First-principles data

| compound | symmetry | case | functional | remark | result |
|---|---|---|---|---|---|
| Ni6Ge2P | P-62m | - | DFT-r2SCAN | - | permittivity at 633 nm (ε1) -4.5; permittivity at 633 nm (ε2) 25 |
| Ba4YMn3O12 | R-3m | at 600 K | r²SCAN+U | - | frequency below which heat is carried (50%) 59 cm-1; frequency below which heat is carried (90%) 247 cm-1 |
| CaAg2SbS4 | I-4m2, No. 119 | - | DFT-r2SCAN | - | states at the Fermi level 0.36 per eV per atom |
| Y-Cu-Sn compound Y2Cu2Sn | P4/mbm, No. 127 | - | r²SCAN, from the Fermi surface | - | mean plasma frequency 3.93 eV |
| Sc-Ni-Al compound Sc3NiAl2 | P4/mmm, No. 123 | - | DFT-r2SCAN | metallic, and in good metals electrons carry most of the heat | bulk over shear modulus 2.46; longitudinal sound speed 6.00 km/s; transverse sound speed 3.08 km/s; mean sound speed 3.45 km/s; Debye temperature 392 K; minimum lattice thermal conductivity 0.98 W/(m K) |
| TiCr2Ni9 | P4/mmm | - | DFT-r2SCAN | - | absorption of a small sphere in water (400 to 700 nm) 8.7 μm²/μm³; absorption of a small sphere in water (700 to 1350 nm) 3.3 μm²/μm³ |
| Ca2BrClF2 | P4mm, No. 99 | at 600 K | r²SCAN+rVV10 | - | lattice thermal conductivity within one 100 nm grain (a) 2.0 W/(m K); lattice thermal conductivity within one 100 nm grain (b) 2.0 W/(m K); lattice thermal conductivity within one 100 nm grain (c) 0.79 W/(m K) |
| LuOBr | - | 2D slab | DFT-r2SCAN | - | electron affinity 3.21 eV |